[DFT-r2SCAN] Y6NiGe2 in P-62m, #189: yttrium 4d occupation number per atom = 2.0, Y 4d-band center vs. EF (occupied states) = -1.46 eV, nickel 3d occupation number per atom = 8.8, Ni 3d-band center vs. EF (occupied states) = -1.82 eV, germanium 4s occupation number per atom = 1.4, Ge 4s-band center vs. EF (occupied states) = -8.15 eV
[DFT-r2SCAN] Ba2PaN3 in C2/m, #12: barium 5p occupation number per atom = 5.9, centroid of the occupied Ba 5p PDOS (E_VBM = 0) = -12.66 eV, protactinium 6d occupation number per atom = 2.2, centroid of the occupied Pa 6d PDOS (E_VBM = 0) = -2.41 eV, protactinium 5f occupation number per atom = 1.5, centroid of the occupied Pa 5f PDOS (E_VBM = 0) = -1.13 eV
[DFT-r2SCAN] La2Cu7In3 in P2/m, #10: lanthanum 5d occupation number per atom = 2.4, La 5d-band center vs. EF (occupied states) = -2.15 eV, lanthanum 4f occupation number per atom = 0.2, La 4f-band center vs. EF (occupied states) = -1.83 eV, copper 3d occupation number per atom = 9.7, Cu 3d-band center vs. EF (occupied states) = -2.99 eV
[r2SCAN+rVV10] Ca2NiGe in R3m, #160: nickel 3d occupation number per atom = 9.0, Ni 3d-band center vs. EF (occupied states) = -1.78 eV, germanium 4s occupation number per atom = 1.7, Ge 4s-band center vs. EF (occupied states) = -8.72 eV, germanium 4p occupation number per atom = 3.9, Ge 4p-band center vs. EF (occupied states) = -2.57 eV
[DFT-r2SCAN] ScTiRu2 in Fm-3m: scandium 3d occupation number per atom = 1.9, Sc 3d-band center vs. EF (occupied states) = -2.09 eV, titanium 3d occupation number per atom = 2.7, Ti 3d-band center vs. EF (occupied states) = -2.00 eV, ruthenium 4d occupation number per atom = 7.5, Ru 4d-band center vs. EF (occupied states) = -2.09 eV
[r2SCAN+U] SrInUBr6 in P-31c, #163: indium 5s occupation number per atom = 2.0, centroid of the occupied In 5s PDOS (E_VBM = 0) = -3.37 eV, indium 5p occupation number per atom = 0.7, uranium 6d occupation number per atom = 1.7, uranium 5f occupation number per atom = 3.2, centroid of the occupied U 5f PDOS (E_VBM = 0) = -0.07 eV
[r2SCAN+rVV10] RbBiGe2Cl8 in P-1, #2: rubidium 4p occupation number per atom = 6.0, centroid of the occupied Rb 4p PDOS (E_VBM = 0) = -9.38 eV, bismuth 6s occupation number per atom = 2.0, centroid of the occupied Bi 6s PDOS (E_VBM = 0) = -9.58 eV, bismuth 6p occupation number per atom = 1.8, germanium 4s occupation number per atom = 1.9
[r2SCAN+rVV10] Ag4Hg3Sn2Se9 in P1: tin 5p occupation number per atom = 2.0, selenium 4p occupation number per atom = 4.7, centroid of the occupied Se 4p PDOS (E_VBM = 0) = -2.68 eV